DFT results

Within r²SCAN, ordered Mg0.6Zn0.4O (C2/m, monoclinic) is found to have a unit cell volume (20 atoms) of 189.3 Å³.